Computed values

r2SCAN run on AlAgFBr3 (space group P1, No. 1) finished: volume of the unit cell (Z = 1) = 173.0 Å³
PBEsol run on ZnCd3STe3 (space group R3m, No. 160) finished: volume of the unit cell (hexagonal axes) = 723.4 Å³, number of atoms in the cell = 24
r2SCAN run on Y2Pt7Ga12 (space group P-6) finished: volume of the unit cell (21 atoms) = 354.9 Å³
r2SCAN run on Ni3CoPd2Ir2Si4 (space group Fmm2, No. 42) finished: volume of the unit cell = 591.8 Å³, number of atoms in the cell = 48
HSE06 run on Sc2RhNi (space group P4/mmm) finished: volume of the unit cell = 64.45 Å³, number of atoms in the cell = 4
r2SCAN run on Co10Fe2K3As36 (space group P-3, No. 147) finished: volume of the unit cell (Z = 1) = 854.2 Å³
CAM-B3LYP run on Zn4O3S (space group I-42m) finished: volume of the unit cell (16 atoms) = 218.4 Å³
r2SCAN run on Zn2GaAl (space group Pmma) finished: volume of the unit cell = 123.3 Å³, number of formula units Z = 2
PET-OMAD-S (machine-learned potential) run on ScPd2Cu (space group P4/mmm) finished: volume of the unit cell (4 atoms) = 58.71 Å³
r2SCAN run on Al2FeTa (space group Cmcm, No. 63) finished: volume of the unit cell = 237.1 Å³, number of formula units Z = 4
SevenNet-0 (machine-learned potential) run on Y3ScO6 (space group R3) finished: volume of the unit cell (hexagonal axes) = 424.9 Å³, number of atoms in the cell = 30
GFN1-xTB (tight binding) run on GeSi4C5 (space group Cm, No. 8) finished: volume of the unit cell = 229.2 Å³, number of formula units Z = 2
SCAN run on Si finished: volume of the unit cell (8 atoms) = 159.7 Å³
r²SCAN+rVV10 run on Cs2SiN2 (space group C2/m) finished: volume of the unit cell = 454.4 Å³, number of atoms in the cell = 20
MACE-MPA-0 (machine-learned potential) run on AlNi2Ti (space group I4/mmm, No. 139) finished: volume of the unit cell = 101.7 Å³, number of formula units Z = 2
r2SCAN run on PdSr3Ba2 (space group Cmcm, No. 63) finished: volume of the unit cell (Z = 4) = 1163 Å³
PBEsol run on Ag3O (space group P-31m, No. 162) finished: volume of the unit cell (Z = 2) = 118.1 Å³
vdW-DF3-opt2 run on BiIn4CaSb (space group Cm, No. 8) finished: volume of the unit cell (Z = 2) = 388.2 Å³, volume per atom = 27.73 Å³
rVV10 run on Re2STe3 (space group P-3m1, No. 164) finished: volume of the unit cell = 294.2 Å³, number of atoms in the cell = 12, volume per atom = 24.51 Å³
HSE06+D3(BJ) run on C22H24S4 (space group P-1, No. 2) (remark: doubtful: the cell isn't fully relaxed) finished: volume of the unit cell = 989.0 Å³, number of formula units Z = 2
PBEsol run on MoW2Ge3Si3 (space group I4mm, No. 107) finished: volume of the unit cell (Z = 2) = 253.9 Å³
PBEsol run on InLiPdBa (space group R3m, No. 160) finished: volume of the unit cell (hexagonal axes, Z = 3) = 317.9 Å³
r2SCAN run on Cd3Hg2S5 (space group Imm2) finished: volume of the unit cell (20 atoms) = 514.7 Å³, volume per atom = 25.73 Å³
PBEsol run on pyrochlore Ta2Ca2O7 finished: volume of the unit cell = 1129 Å³, number of atoms in the cell = 88
PBEsol run on AlGa2As2Sb (space group P3m1, No. 156) finished: volume of the unit cell = 297.2 Å³, number of atoms in the cell = 12, volume per atom = 24.77 Å³
HSE06 run on HgAg2GeS3Te (space group Cm, No. 8) finished: volume of the unit cell (16 atoms) = 404.4 Å³, volume per atom = 25.27 Å³
r²SCAN+rVV10 run on BaSrAu2Sb2 (space group P-3m1) finished: volume of the unit cell = 174.4 Å³, number of formula units Z = 1
PBEsol run on TiSiO4 (space group P2, No. 3) finished: volume of the unit cell (Z = 3) = 286.3 Å³
GFN1-xTB (tight binding) run on Al3BP4 (space group R3m, No. 160) finished: volume of the unit cell (hexagonal axes) = 459.9 Å³, number of atoms in the cell = 24
r2SCAN run on Pd4Te (space group Cmcm, No. 63) finished: volume of the unit cell (Z = 4) = 373.4 Å³
r2SCAN run on ScSbGa2O6 (space group R3) finished: volume of the unit cell (hexagonal axes, Z = 6) = 678.0 Å³
r2SCAN run on Sr2Pd2Al (space group I4/mmm) finished: volume of the unit cell = 272.6 Å³, number of formula units Z = 2